Calculated properties

(11-20)-oriented NaCuBrI surface [#156], 10.8 Å film; BEEF-vdW; surface ionisation energy 4.87 eV